DFT-PBEsol run on CoW [R-3m], (11-20) slab, slab thickness = 6.7 Å finished: vacuum work function = 4.26 eV